InSc₂La (P4/mmm) | MACE-MPA-0 (machine-learned potential) | conventional cell volume: 107.8 Å³ | number of atoms in the cell: 4
HfTiCN (R3m) | SevenNet-0 (machine-learned potential) | conventional cell volume (hexagonal axes): 132.9 Å³ | number of formula units Z: 3 | volume per atom: 11.08 Å³
AuRbS (Cmcm) | HSE06 | conventional cell volume (12 atoms): 381.1 Å³
TiGe₅ (Pmma) | r2SCAN | conventional cell volume: 227.9 Å³ | number of atoms in the cell: 12
SrBa₂NAs (P4/mmm) | PET-MAD-S 1.6+D3(BJ) (machine-learned potential) | conventional cell volume (5 atoms): 145.5 Å³ | volume per atom: 29.10 Å³
AgInGa2 (C2/m) | PBE | conventional cell volume (8 atoms): 164.4 Å³
Ir₂HfSc (P4/mmm) | LDA | conventional cell volume (4 atoms): 65.03 Å³ | volume per atom: 16.26 Å³
EuTe (Fm3̄m) | PBEsol | conventional cell volume (8 atoms): 258.8 Å³